Simulation summary

orthorhombic Bi$_{2}$Na$_{2}$Te$_{3}$Se [Imm2] was studied in GGA-PBE, where its unit cell volume equals 510.5 Å³, its number of formula units Z equals 2 and its volume per atom equals 31.90 Å³. Within GGA-PBEsol, rhombohedral Pt$_{2}$PdTe$_{6}$ [R-3] is found to have a unit cell volume (hexagonal axes, 27 atoms) of 652.0 Å³. Within SCAN, trigonal GaBP$_{2}$ [P3m1] is found to have a unit cell volume of 125.4 Å³ and a number of atoms in the cell of 8. tetragonal CdCe [P4/mmm] was studied in r²SCAN, where its unit cell volume equals 58.56 Å³ and its number of atoms in the cell equals 2. Within r²SCAN, tetragonal FeSb$_{2}$O$_{6}$ [P4$_{2}$/mnm] is found to have a unit cell volume of 206.6 Å³ and a number of atoms in the cell of 18. cubic PdFeBa$_{2}$O$_{6}$ [Fm-3m] was studied in r2SCAN+U, where its unit cell volume equals 517.6 Å³ and its number of atoms in the cell equals 40. MgZnO2 [P3m1] was studied in GGA-PBE, where its unit cell volume equals 49.03 Å³, its number of formula units Z equals 1 and its volume per atom equals 12.26 Å³. cubic BiPbCu [F-43m] was studied in r²SCAN, where its unit cell volume equals 308.9 Å³, its number of atoms in the cell equals 12 and its volume per atom equals 25.74 Å³. Within PET-OMat-S (machine-learned potential), orthorhombic InCo$_{2}$Y$_{2}$ [Immm] is found to have a unit cell volume of 200.1 Å³ and a number of formula units Z of 2. cubic BaCa$_{3}$S [Pm-3m] was studied in AM05, where its unit cell volume (5 atoms) equals 179.6 Å³. tetragonal ZrCdAg$_{2}$O$_{4}$ [I-4] was studied in HSE, where its unit cell volume (16 atoms) equals 266.9 Å³. Ca2TaNbN4 [P2/m] was studied in r²SCAN, where its unit cell volume (8 atoms) equals 96.48 Å³. tetragonal GaAu$_{2}$MgCa [I-4m2] was studied in GGA-PBEsol, where its unit cell volume (10 atoms) equals 207.6 Å³. MgCo2O4 [Fd-3m] was studied in r²SCAN, where its unit cell volume (Z = 8) equals 527.5 Å³. Within LAK, cubic GaIn$_{3}$N$_{4}$ [P-43m] is found to have a unit cell volume (8 atoms) of 120.1 Å³. rhombohedral AlCuCaBa [R3m] was studied in r²SCAN, where its unit cell volume (hexagonal axes) equals 404.5 Å³ and its number of atoms in the cell equals 12.